Calculated properties

Compound, Space group, Case, observed, Theory, Remark, Result
LaCu2AsN, "Cmcm, orthorhombic", -, -, r2SCAN meta-GGA, -, heat of formation -0.71 eV atom⁻¹
W2MoS6, "P3m1, trigonal", -, -, r2SCAN with spin–orbit coupling, "The undoped crystal's own electrons and holes change the coefficient by 10 μV/K or more up to 10¹⁸ per cm³ at 900 K, and the second set's often at heavier doping and lower temperature too. Those values hang on the gap, and on giving electrons and holes the same relaxation time. r2SCAN usually makes a gap too narrow. HSE06 gives these bands a gap of 1.35 eV", Seebeck coefficient S of the undoped material at 600 K -133 μV K⁻¹; Seebeck coefficient S of the undoped material at 900 K -64 μV K⁻¹
ZrTiIr, Pnma, -, -, r2SCAN meta-GGA, -, CIE L* 75; a* value 2; color parameter b* 4; C* value in CIELAB color space 4
Pd2Pt3Ag, "P-3m1, trigonal", -, -, r2SCAN meta-GGA, -, K_0 209 GPa
MgAl2O4 spinel, "Fd-3m, cubic", "+2.4% [111] uniaxial strain, lateral dimensions fixed", "unstrained MgAl2O4 (Fd-3m): electronic permittivity = 3 (from n squared); unstrained MgAl2O4 (spinel, Fd-3m): refractive index = 1.71 (at 589 nm, natural gemstone)", r2SCAN meta-GGA, -, minimum optical phonon frequency ω_min at the Γ point (imaginary modes negative) 256.8 1/cm; ⟨ε_∞⟩ 2.920; n_∞ (orientational average) 1.709; birefringence (n_e − n_o) 0.012
FeNi6Al3, "P21/m, monoclinic", -, -, r2SCAN meta-GGA, -, PDOS(E_F) of iron 3d orbitals per eV per atom of Fe 0.58; PDOS(E_F) of nickel 3d orbitals per eV per atom of Ni 0.63; PDOS(E_F) of aluminum 3p orbitals per eV per atom of Al 0.26
Sc3GaO6, "R-3, rhombohedral", 300 K, -, r2SCAN meta-GGA, -, frequency ω at which the normalized cumulative κ_L of 100 nm grains reaches 50% 111 1/cm; frequency ω at which the normalized cumulative κ_L of 100 nm grains reaches 90% 272 1/cm
cubic BAs, -, "B vacancy (VB), under the most favorable growth conditions for the defect", -, r2SCAN with HSE06 band edges, further charges may be stable, formation energy ΔE_f with the Fermi level at the center of the bandgap 2.42 eV